Calculated properties

Crystal, Space group, Method, Result
FeWO4Cl, "P4/nmm, tetragonal", r²SCAN+U+rVV10, stabilisation energy of the lowest-energy order found (collinear or non-collinear) with respect to the candidate's own magnetic order 0.0 meV per magnetic atom; frozen-geometry noncollinear (NCL) energy gain 0.0 meV per magnetic atom; energy gain of noncollinear order over the lowest collinear state 0.0 meV per magnetic atom; E(lowest coplanar or collinear) − E(noncoplanar) 0.0 meV per magnetic atom; EFM − E_min (minimum over collinear and non-collinear orders) 32 meV per magnetic atom; μ₀M (noncollinearity allowed) 0.00 T
Ti3CSb, Imma, DFT (r2SCAN), magnetization M 0.0 μB/atom
Nb2V3B6, Cmmm, DFT (r2SCAN), principal component of the electric field gradient at the niobium site -1.65 ×10²¹ V/m²; quadrupole asymmetry parameter for niobium 0.59; magnitude of the Nb quadrupole coupling constant 12.7 MHz; highest pure quadrupole resonance frequency of niobium 2.06 MHz
CeFeF6, "Fm-3m, cubic", r²SCAN+U, distance between the nearest iron and fluorine atoms 1.94 angstrom; distance between the nearest cerium and fluorine atoms 2.31 angstrom
Sc2Rh3Zn2, "C2/m, monoclinic", DFT (r2SCAN), bulk resistivity times mean free path along the axis where the product is largest 19.6 ×10⁻¹⁶ Ω m²
CaSn2S4(1 1 1) surface, "Cmmm, orthorhombic", r²SCAN+rVV10, work function φ 5.0 eV
ZrNi4Rh, F-43m, DFT (r2SCAN), R(450 nm) 55 %; R(550 nm) 62 %; R(633 nm) 59 %; R(650 nm) 60 %
LaCd2SnGe, "I4mm, tetragonal", PET-OMat-S (machine-learned potential), elastic constant C44 7.23 GPa; VRH Poisson's ratio 0.383; polycrystalline longitudinal elastic wave velocity vl 3.245 km s⁻¹; isotropic aggregate VS 1.412 km s⁻¹; Debye temperature derived from elastic moduli 161.3 K